r2SCAN+rVV10 with HSE06 band edges predicts that Cr on Li's site in LiCaYBr6 [P-31c] has a ZPL (h⁺ capture at q = 0) of 3.16 eV, a relaxation energy for hole capture in charge state 0 of 0.78 eV, a mean energy of the phonons coupled to hole capture by a centre of charge 0 of 19 meV, a HR factor S, lower limit (h⁺ capture, charge state 0) of 40.2, a classical barrier height E_b for nonradiative h⁺ capture at q = 0 of 1.82 eV and a luminescence band maximum for radiative capture of a hole by the defect with charge 0 of 2.38 eV. r2SCAN with HSE06 band edges predicts that N incorporated on the O sublattice (NO) in Cd2K3SbO6 [C2/m] (lattice site 4i, frac. coords [0.27, 0, 0.69]) has a ZPL (h⁺ capture at q = -1) of 2.10 eV, a relaxation energy for hole capture in charge state -1 of 0.80 eV, a mean energy of the phonons coupled to hole capture by a centre of charge -1 of 44 meV, a HR factor S, lower limit (h⁺ capture, charge state -1) of 18.1, a classical barrier height E_b for nonradiative h⁺ capture at q = -1 of 0.53 eV and a luminescence band maximum for radiative capture of a hole by the defect with charge -1 of 1.31 eV. r2SCAN with HSE06 band edges predicts that a N antisite on the Al site (NAl) in Al11O15N [P1] (crystallographic site 1a located at 0.52, 0.24, 0.86) (remark: further charges may be stable) has a ZPL (h⁺ capture at q = -1) of 3.32 eV, a relaxation energy for hole capture in charge state -1 of 2.32 eV, a mean energy of the phonons coupled to hole capture by a centre of charge -1 of 70 meV and a classical barrier height E_b for nonradiative h⁺ capture at q = -1 of 0.11 eV. DFT-HSE06 predicts that Zr incorporated on the La sublattice (ZrLa) in rhombohedral lanthanum aluminate has a ZPL (h⁺ capture at q = 0) of 4.52 eV, a relaxation energy for hole capture in charge state 0 of 1.25 eV, a mean energy of the phonons coupled to hole capture by a centre of charge 0 of 57 meV, a HR factor S, lower limit (h⁺ capture, charge state 0) of 21.9, a classical barrier height E_b for nonradiative h⁺ capture at q = 0 of 2.14 eV and a luminescence band maximum for radiative capture of a hole by the defect with charge 0 of 3.27 eV.